First-principles data

hybrid DFT (HSE06) predicts that the Ta-Ag-Al compound TaAgAl (space group I4mm, No. 107) has a Debye characteristic temperature from elastic data of 279.3 K.
DFT (r2SCAN) predicts that LuInO3 (space group P63cm) has a largest linear electro-optic coefficient of 1.44 pm/V, a max. electro-optic FOM (n³r) of 12.8 pm/V and a highest n³r normalized by the relative permittivity in the field direction of 1.04 pm/V.
DFT (r2SCAN) gives Ca2ScSbO6 (space group C2/m) (remark: without LO-TO splitting) a highest phonon wavenumber at q = 0 (without LO–TO splitting) of 774 1/cm.
r²SCAN+rVV10 predicts that BaLaAg2Sb2 (barium lanthanum silver antimonide) (space group P-3m1, No. 164) (remark: metallic, and in good metals electrons carry most of the heat) has a Wiedemann–Franz estimate of the electron thermal conductivity in r2SCAN at room temperature of 6.0 W/m·K, a ratio of bulk to shear moduli (K/G) of 1.89, a P-wave velocity V_P of 3.70 km/s, a shear-wave speed c_s of 2.06 km/s, a mean acoustic wave velocity of 2.30 km/s, a Debye temperature θ_D of 223 K and a κ_min of 0.46 W/m·K.
Experiment gives ZnIn2Te4 (I-4) a density of 5.83 g/cm³ (defect chalcopyrite). r²SCAN+rVV10 predicts that defect chalcopyrite ZnIn2Te4 has a modulus of elasticity in shear of 17.7 GPa, an elastic modulus of 44.7 GPa, a Poisson coefficient of 0.26, a theoretical density of 5.72 g/cm³, a bulk modulus (K) of 31.6 GPa and a universal anisotropy index A^U of 0.88.
DFT (r2SCAN) gives VBBiO (space group P4/nmm, No. 129) an enthalpy of formation of -0.26 eV atom⁻¹.
DFT (r2SCAN) predicts that Co2Ni3Te (space group P63/m) has a largest local moment of 2.08 Bohr magnetons, a magnetisation μ_0M of 0.77 T, a magnitude of the spin polarisation of the Fermi-level density of states of 34 % and an energy by which FM order is favored over the best competing order of 16 meV per magnetic atom.
r²SCAN+U gives MgMnInO4 (space group P4122) a one-dimensional r.m.s. amplitude of vibration of magnesium atoms at 298 K of 0.074 Å, a one-dimensional r.m.s. amplitude of vibration of manganese atoms at 298 K of 0.064 Å, a one-dimensional r.m.s. amplitude of vibration of indium atoms at 298 K of 0.068 Å and a one-dimensional r.m.s. amplitude of vibration of oxygen atoms at 298 K of 0.075 Å.
hybrid DFT (HSE06) predicts that Bi2Mg4O9 (bismuth magnesium oxide) (space group P-3c1, No. 165) has a calculated minimum direct energy gap of 2.85 eV, a calculated energy gap including spin-orbit interaction of 2.87 eV and a calculated minimum direct band gap with spin-orbit coupling of 2.87 eV.
DFT (PBEsol) predicts that the Zr-Ir compound Zr3Ir (space group Pm-3n, No. 223) has a lowest zone-center optical phonon frequency (negative if imaginary) of 94.57 1/cm.
r²SCAN+rVV10 gives P63/mcm Ti5Si3(10-10) on R-3c Al2O3(01-12) (remark: this method failed a lab check: work of separation) a work of separation (WoS) of 2.22 J m⁻².
phonons alone in r²SCAN, at 300 K gives Y6ZrN7 (yttrium zirconium nitride) (space group R-3, No. 148) a mean free path of conduction electrons at room temperature with the r2SCAN meta-GGA of 14.7 nm.
evGW0@r²SCAN gives BiAs3Se6 (space group P21/m, No. 11) (+0.75% biaxial strain in the (001) plane) (remark: doubtful: the step to a band edge, which was taken from another method's bands, may not hold here) a calculated energy gap of 0.97 eV.
DFT (r2SCAN) predicts that Bi2Si2O7 (space group C2/m, No. 12) (at 12 GPa) has a lowest zone-center optical phonon frequency (negative if imaginary) of 70.16 1/cm, an average high-frequency dielectric constant of 4.197 and a mean long-wavelength refractive index of 2.049.
r²SCAN+rVV10 predicts that HgBiAs (mercury bismuth arsenide) (space group P3m1, No. 156) has a mean Bader charge on mercury atoms of -0.06 e, a mean Bader charge on bismuth atoms of 0.51 e and a mean Bader charge on arsenic atoms of -0.45 e.
DFT (r2SCAN) gives In3O2 (indium oxide) (space group Cmme, No. 67) a net magnetization of 0.00 μB/atom.
r²SCAN+rVV10 gives the I4/mcm CuAl2(110)/P-6m2 InSe(0001) interface a d_min (film–substrate) of 2.70 Å and a potential step due to the interface dipole of -0.0352 eV.
r²SCAN+rVV10 gives Na2HgSe2 (space group I4/mmm) an energy separation between the two highest valence bands of 0.00 eV.
DFT (r2SCAN) predicts that Li5TaO5 (lithium tantalum oxide) (space group C2/c, No. 15) has an optical dielectric constant of 3.03, an ionic contribution to the dielectric constant of 6.58, a real part of the refractive index of 1.74, a birefringence of 0.071, a below-gap reflectance of 0.073 and a clamped-ion polarisability of 10.9 Å³ per formula unit.
r²SCAN with HSE06 band edges gives chalcopyrite AgAlS2 a p-type doping limit above the VBM of -0.07 eV and an n-type doping limit (E_CBM − E_F) of 1.13 eV.
DFT (r2SCAN) gives LaCu2BiO2Se2 (space group P4mm, No. 99) (+1% biaxial strain in the (100) plane) an atomic volume of 18.0 A^3/atom.
r²SCAN+U and HSE06 gives BiCrAsO6 (space group C2, No. 5) (remark: signs depend on the cell's orientation) an e34 of 1.34 C/m² and an e36 of 0.50 C/m².
r²SCAN+rVV10 with HSE06 band edges predicts that a Se self-interstitial (Se_i) in CaGa2Se4 (calcium gallium selenide) (space group I422, No. 97) (in the growth that favours it most) has a formation energy (charge +2, Fermi level at VBM) of -1.52 eV, a formation energy (charge +1, Fermi level at VBM) of -0.22 eV, a formation energy (charge 0, Fermi level at VBM) of 1.73 eV, a formation energy (charge -1, Fermi level at VBM) of 3.78 eV and a formation energy (charge -2, Fermi level at VBM) of 6.26 eV.
PBE0 gives a vacancy–F defect pair (V_La–F_O) in A-La2O3 (remark: F_O–v_La can rearrange into a lower defect) a (3-/2-) charge transition level above the VBM of 5.63 eV and a (4-/3-) charge transition level above the VBM of 5.66 eV.